Q: What does r²SCAN give for HfFeAg4 (space group F-43m) (remark: another spin order may be lower)?
A: The total spin moment is 1.90 μB/formula unit.

Task: estimate the r²SCAN result for In2TeSe (space group R3m).
Answer: magnetic moment 0.00 μB per formula unit

Task: estimate the r²SCAN result for Ba2AcBiO6 (space group R-3).
Answer: magnetic moment per formula unit 0.00 μB

Q: What does r²SCAN give for GaTcO4 (space group I41md) (remark: the magnetic order is undecided)?
A: The magnetic moment is 2.00 μB per formula unit.

Q: What does r²SCAN give for NaCaVO4 (space group Cmcm)?
A: The net moment per formula unit is 0.01 μB.

Q: What does r²SCAN give for V15Mo (space group Cmmm)?
A: The net magnetisation is 0.00 μB per formula unit.

Q: What does r²SCAN+rVV10 give for TbPO4 (space group P21/c) (remark: 4f moments left out)?
A: The net magnetic moment is 0.00 μB per formula unit.

Task: estimate the GGA-PBEsol result for Zr2Cu3Si (space group R-3m) (remark: another spin order may be lower).
Answer: total spin moment 1.52 μB per formula unit

Task: estimate the r²SCAN result for Ba2Mg3Si4 (space group Cmcm).
Answer: net moment m per formula unit 0.00 μB

Task: estimate the GGA-PBEsol result for MnCo2PdNi4 (space group Pmmm) (remark: another spin order may be lower).
Answer: total magnetic moment per formula unit 9.02 μB

Q: What does r²SCAN give for Ir6ZnGa4Al (space group Immm)?
A: The magnetic moment is 0.00 μB/formula unit.

Q: What does r²SCAN give for La4GeTe3 (space group I4/mmm)?
A: The magnetic moment per formula unit is 0.00 μB.

Q: What does GGA-PBEsol give for half-Heusler DyNiSb (remark: other calculations of this phase find no net moment)?
A: The magnetic moment is 4.98 μB per formula unit.

Q: What does r²SCAN give for YbPd3 (space group Pm-3m)?
A: The net moment m per formula unit is 0.00 μB.

Q: What does r²SCAN+rVV10 give for NaZnAuS2 (space group Pccm)?
A: The total spin moment is 0.00 μB/formula unit.

Q: What does r²SCAN give for WNiPt (space group C2/c)?
A: The total magnetic moment per formula unit is 0.00 μB.

Q: What does r²SCAN give for WReBe3Si (space group P63mc)?
A: The total spin moment per formula unit is 0.00 μB.

Q: What does r²SCAN+rVV10 give for Cs6SeI4 (space group R-3c)?
A: The magnetic moment per formula unit is 0.00 μB.

Q: What does r²SCAN+rVV10 give for TaReS2Se2 (space group P3m1) (remark: another spin order may be lower)?
A: The total spin moment is 0.52 μB per formula unit.

Task: estimate the GGA-PBEsol result for VIn2AlO6 (space group R3) (remark: other calculations of this phase find no net moment).
Answer: magnetic moment 1.99 μB/formula unit

Task: estimate the GGA-PBEsol result for FeCo7 (space group Pmmm).
Answer: magnetic moment 13.69 μB per formula unit

Q: What does r²SCAN give for Ca5Ag2Cd (space group I4/mcm)?
A: The magnetic moment is 0.00 μB/formula unit.

Task: estimate the LDA result for LaCo5Al2 (space group I4/mmm) (remark: another spin order may be lower).
Answer: total magnetic moment per formula unit 2.05 μB

Task: estimate the r²SCAN result for Cs2Pb2Si3O9 (space group R3).
Answer: net moment per formula unit 0.00 μB

Task: estimate the r²SCAN+rVV10 result for BaSb2O4 (space group C2221).
Answer: net moment per formula unit 0.00 μB

Q: What does r²SCAN+rVV10 give for Cs2CrSe3 (space group Cmcm)?
A: The total magnetic moment is 2.00 μB per formula unit.

Q: What does r²SCAN give for SnAs (space group C2/m)?
A: The magnetic moment per formula unit is 0.00 μB.

Task: estimate the r²SCAN result for Co2Pd3 (space group C2/m) (remark: another spin order may be lower).
Answer: total magnetic moment 4.97 μB per formula unit

Q: What does r²SCAN+rVV10 give for Cu2ScS2 (space group P-3m1)?
A: The net magnetisation is 0.00 μB per formula unit.

Task: estimate the r²SCAN+rVV10 result for KSnBr3 (space group Cmcm).
Answer: total magnetic moment per formula unit 0.00 μB

Q: What does r²SCAN give for EuY2S4 (space group Pnma)?
A: The magnetic moment is 6.98 μB per formula unit.

Task: estimate the r²SCAN result for MnTa3O6 (space group P6322).
Answer: net magnetic moment 4.76 μB per formula unit